* intermetallic Y$_3$Zn$_{11}$ (space group Immm): r2SCAN meta-GGA unit-cell volume 487.8 Å³, number of formula units Z 2
* calcium silver silicide (CaAgSi$_2$) (space group P2$_1$/m): r2SCAN meta-GGA unit-cell volume (Z = 2) 160.8 Å³
* intermetallic Hf$_2$Ga$_3$ (space group Cmcm): DFT (PBEsol) unit-cell volume 348.8 Å³, number of formula units Z 4
* intermetallic Fe$_3$Ni$_4$Al (space group I4/mmm): r2SCAN meta-GGA unit-cell volume (Z = 2) 182.2 Å³, volume per atom 11.39 Å³